At the r2SCAN level, Bi2MgO6 (magnesium bismuthate) (space group P42/mnm, tetragonal) shows a total magnetic moment of 0.00 μB/formula unit.

At the r2SCAN level, ScAsTe (space group P4/nmm, tetragonal) shows a total magnetic moment of 0.00 μB/formula unit.

At the r2SCAN level, SrAlH5 (space group Pnma, orthorhombic) shows a total magnetic moment of 0.00 μB/formula unit.

According to r2SCAN, Ra2SrHf3O9 (space group P21/c) has a total magnetic moment of 0.00 μB/formula unit.